crystal & symmetry & functional & remark & result \\
\hline
Hg$_3$PbTe$_4$ & Amm2, no. 38 & MS2 & - & density of states within about 0.2 eV of the Fermi level 0.236 states/eV per atom \\
a-Zr$_{0.69}$Si$_{0.26}$Hf$_{0.05}$O$_2$ & - & r²SCAN+rVV10 & a learned potential made the glass & Cahill-Pohl minimum thermal conductivity at 300 K 1.0 W/(m K); Cahill-Pohl minimum thermal conductivity at high temperature 1.2 W/(m K); longitudinal speed of sound 5.63 km/s; transverse speed of sound 3.06 km/s \\